Calculated properties

r²SCAN+rVV10 predicts that AlIrSe3 (R3m, No. 160) has a calculated direct gap Eg^dir of 1.27 eV.